Computed values

## Zr3B2C2 in R-3m
DFT-r2SCAN results
magnetization M: 0.00 μB/atom

## NaCdSb in Pnma, (010) surface, 11.8 Å film
DFT (LDA) results
surface electron affinity χ: 3.93 eV

## Ge2MoSiO6, two-dimensional crystal
DFT-PBEsol results
largest local magnetic moment (spin contribution): 1.573 μB

## BaSe3 in P-421m
PET-OMAD-S (machine-learned potential) results
B_0: 35 GPa

## Cs2AlH2(BH4) in Cmcm, nonmagnetic calculation
DFT-r2SCAN results
calculated minimum direct band gap: 1.00 eV

## Nb2RhC in P63/mmc
DFT-r2SCAN results
density: 8.97 g cm⁻³
E_hull (compound itself excluded from the hull): 107 meV atom⁻¹
density of states at the Fermi level: 0.67 per eV per atom

## chalcopyrite-type CuPN2
DD-RSH-CAM with spin-orbit coupling results
calculated bandgap energy: 4.12 eV

## Na5Pu3O12 in P-6
DFT-r2SCAN results
remark: the magnetic order is undecided
largest atom-resolved magnetic moment: 1.64 μB
magnetization: 0.20 T
absolute spin polarisation at the Fermi level: 100 %
FM stabilisation energy against the most favourable competing order: 0.0 meV per magnetic atom